First-principles data

crystal, symmetry, case, method, remark, result
Rb₂SrF₂I₂, I4/mmm, -, DFT-PBEsol, -, direction-averaged hole mass mh (harmonic mean) 1.008 m₀; G_VRH 11.75 GPa; E_Hill 29.22 GPa; elastic constant C11 51.86 GPa; elastic constant C12 21.24 GPa
Al₂TeSBr₂, P1̄, -, rVV10, -, direction-averaged hole mass mh (harmonic mean) 0.812 m₀; G_VRH 8.54 GPa; E_Hill 21.93 GPa; highest zone-center phonon frequency of the computed cell 458.1 1/cm; Voigt-Reuss-Hill Poisson ratio ν_VRH 0.284
La5AgS8, I-4, -0.8% biaxial strain in the (100) plane, DFT-PBEsol, doubtful, direction-averaged hole mass mh (harmonic mean) 1.096 m₀
Ag₃AsO₃, R3c, -0.75% (0001) biaxial strain, DFT-PBEsol, -, "direction-averaged hole mass mh (harmonic mean) 1.188 m₀; strain energy Es 0.646 meV per atom; average in-plane normal stress (+ tensile, − compressive) -0.764 GPa"
YZrTaO₆, P3̄1c, -, DFT-r2SCAN, doubtful, direction-averaged hole mass mh (harmonic mean) 1.615 m₀
GaAl4P2N3, C2, -, LMBJ, doubtful, direction-averaged hole mass mh (harmonic mean) 2.337 m₀
Tl₂LiIrCl₆, I4/m, -, DFT-PBEsol, -, direction-averaged hole mass mh (harmonic mean) 1.552 m₀; G_VRH 7.77 GPa; E_Hill 21.45 GPa; elastic constant C11 51.43 GPa; elastic constant C12 20.54 GPa
ScSe₂, P1̄, "two-dimensional structure, layer count 1", DFT (LDA), -, direction-averaged hole mass mh (harmonic mean) 0.834 m₀